formula; space group; method; total spin moment per formula unit [μB]
Cu2MgS2; P-3m1; HSE; 0.00
GaSi4P; P3m1; r2SCAN+rVV10; 0.00
Cu2FeSnSe4; I-42m; LDA; 0.00
SrFeTi(PO4)3; R3c; r2SCAN+U; 0.00
Y2CdGa3Ge; P2_1/m; r²SCAN; 0.00
Rb2MgGeTe4; C2; r2SCAN+rVV10; 0.00
YRuSi3; Cmmm; r²SCAN; 0.00
Mg3In2Te6; C2; r2SCAN+rVV10; 0.00